Calculated properties

compound, symmetry, method, plasma energy [eV], "vF,rms [×10⁵ m/s]", ρλ [×10⁻¹⁶ Ω m²], minimum plasma energy ħω_p [eV], largest principal value of ωp [eV], product of resistivity and electron mean free path along the most favourable axis [×10⁻¹⁶ Ω m²]
Sr₂Pd₃Ag, No. 166, r²SCAN, 3.93, 5.75, 19.6, 3.79, 4.20, 17.4